Computed values

LiLaTiO4 [P4/nmm] was studied in r2SCAN, where its conventional cell volume equals 171.6 Å³ and its number of atoms in the cell equals 14.
Within MACE-MPA-0 (machine-learned potential), NaSbTe2 [R-3m] is found to have a volume of the unit cell (hexagonal axes) of 388.4 Å³ and a number of atoms in the cell of 12.